Simulation summary

MgCuNiAl in F-43m, No. 216 / PET-OMat-S (machine-learned potential) / lowest optical phonon at the zone centre (negative if imaginary): 128.9 cm⁻¹
Cu2Sc2SeSTe2 in C2, No. 5, keeping the Cu2Ga2SeSTe2 lattice / MACE-MPA-0+D3(BJ) (machine-learned potential) / lowest optical phonon at the zone centre (negative if imaginary): 44.34 cm⁻¹
CsYTe2 in R3m, No. 160 / PET-OMat-S (machine-learned potential) / lowest optical phonon at the zone centre (negative if imaginary): 48.36 cm⁻¹
Cs2PbZn2Se3S in Cm, No. 8 / HSE06 / lowest optical phonon at the zone centre (negative if imaginary): 37.04 cm⁻¹
Ca2Cd3Se4Te in Cm, No. 8, uniaxial [100] strain of +2.25%, laterally clamped / PBEsol / lowest optical phonon at the zone centre (negative if imaginary): 30.63 cm⁻¹
RbLuTe2 in R-3m / r2SCAN / lowest optical phonon at the zone centre (negative if imaginary): 63.26 cm⁻¹ / mean electronic relative permittivity: 5.815 / long-wavelength refractive index (mean over directions): 2.411 / birefringence (extraordinary less ordinary index): -0.354
Cd2SnPbGe2P2As2 in P1, No. 1, +0.8% isotropic strain within the (100) plane / r2SCAN / lowest optical phonon at the zone centre (negative if imaginary): 37.42 cm⁻¹
ZnSbI in Cmcm / rVV10 (remark: doubtful: two programs disagree under rVV10) / lowest optical phonon at the zone centre (negative if imaginary): 16.47 cm⁻¹
CuYSn in P6_3mc, No. 186 / PBEsol / lowest optical phonon at the zone centre (negative if imaginary): 103.0 cm⁻¹
Mg5Se2Te3 in I-4m2, No. 119, [001] axis strained uniaxially by +1.6% / r2SCAN / lowest optical phonon at the zone centre (negative if imaginary): 41.96 cm⁻¹ / mean electronic relative permittivity: 4.734 / long-wavelength refractive index (mean over directions): 2.176 / birefringence (extraordinary less ordinary index): 0.008
CsPdI3 in C2/m, No. 12 / PBEsol / lowest optical phonon at the zone centre (negative if imaginary): 20.84 cm⁻¹
RbLuS2 in P6_3/mmc, No. 194, keeping the RbScS2 lattice / r2SCAN / lowest optical phonon at the zone centre (negative if imaginary): 42.63 cm⁻¹ / mean electronic relative permittivity: 4.745 / long-wavelength refractive index (mean over directions): 2.178 / birefringence (extraordinary less ordinary index): -0.196
Ta3Li2 in I4/mmm, No. 139, keeping the Ta3Cu2 lattice / PBEsol / lowest optical phonon at the zone centre (negative if imaginary): 93.24 cm⁻¹
B4N2PAs in P3m1, No. 156, shear strain of +1.5% between the [11-20] and [0001] directions / r2SCAN / lowest optical phonon at the zone centre (negative if imaginary): 132.9 cm⁻¹
RbBrF2 in R-3m, -1.5% biaxial strain in the (0001) plane / vdW-DF3-opt1 / lowest optical phonon at the zone centre (negative if imaginary): 77.18 cm⁻¹
Fe2CrCSn in P4/mmm, No. 123, uniaxial [001] strain of +3%, laterally clamped / PBEsol / lowest optical phonon at the zone centre (negative if imaginary): 79.34 cm⁻¹
Li3InAl2Te6 in I-4, No. 82 / r2SCAN / lowest optical phonon at the zone centre (negative if imaginary): 34.32 cm⁻¹ / mean electronic relative permittivity: 5.865 / long-wavelength refractive index (mean over directions): 2.422 / birefringence (extraordinary less ordinary index): 0.073
Rb2Cu2SSe in Amm2, No. 38, keeping the Cs2Cu2SSe lattice / r2SCAN / lowest optical phonon at the zone centre (negative if imaginary): 31.28 cm⁻¹ / mean electronic relative permittivity: 3.725 / long-wavelength refractive index (mean over directions): 1.930
MgHgTe2 in Pmn2_1, No. 31, pressurized to 2 GPa / r2SCAN / lowest optical phonon at the zone centre (negative if imaginary): 16.37 cm⁻¹
NbSe2Br2 in C2/m, No. 12 / PET-OMAD-S+D3(BJ) (machine-learned potential) (remark: doubtful: it relaxed to a cell whose proportions differ from the given one's by over 8%) / lowest optical phonon at the zone centre (negative if imaginary): 71.09 cm⁻¹
Ga3AlAs3Sb in Amm2, No. 38 / MACE-MPA-0 (machine-learned potential) / lowest optical phonon at the zone centre (negative if imaginary): 51.42 cm⁻¹
In4N2PSb in P3m1, No. 156 / HSE06 / lowest optical phonon at the zone centre (negative if imaginary): 27.79 cm⁻¹
In4P2AsSb in P3m1, at 2 GPa / PBEsol / lowest optical phonon at the zone centre (negative if imaginary): 26.11 cm⁻¹
Sc2NiGa3 in P3m1, No. 156 / PBEsol / lowest optical phonon at the zone centre (negative if imaginary): 120.9 cm⁻¹
Pb3Bi2Se6 in R-3m, No. 166 / r²SCAN+rVV10 / lowest optical phonon at the zone centre (negative if imaginary): 21.58 cm⁻¹
Ba5SSe4 in Immm, No. 71 / PET-OMat-S (machine-learned potential) / lowest optical phonon at the zone centre (negative if imaginary): 48.74 cm⁻¹ / mean lattice thermal conductivity at 300 K: 3.741 W/(m K) / mean lattice thermal conductivity at 300 K with a single isotope of each element: 3.771 W/(m K)
WMoPt2 in Cmmm, No. 65 / PBEsol / lowest optical phonon at the zone centre (negative if imaginary): 62.38 cm⁻¹ / electron-phonon coupling constant λ: 0.588 / electrons' mean free path at 300 K: 4.548 nm
pyrite-type SnO2 in Pa-3, No. 205, uniaxial [111] strain of +1%, laterally clamped / N12 / lowest optical phonon at the zone centre (negative if imaginary): 93.28 cm⁻¹
Rh2In3 in P-3m1, No. 164, uniaxial [0001] strain of -2.4%, laterally clamped / PBEsol / lowest optical phonon at the zone centre (negative if imaginary): 105.9 cm⁻¹
rhombohedral La2MnNiO6 / r2SCAN / lowest optical phonon at the zone centre (negative if imaginary): 52.83 cm⁻¹
ZrAg5 in Cmmm, No. 65, keeping the ZrPd5 lattice / EAM (force field) / lowest optical phonon at the zone centre (negative if imaginary): 120.6 cm⁻¹
atokite (Pd3Sn), +3% (110) biaxial strain, out-of-plane dimension fixed / r2SCAN / lowest optical phonon at the zone centre (negative if imaginary): 77.83 cm⁻¹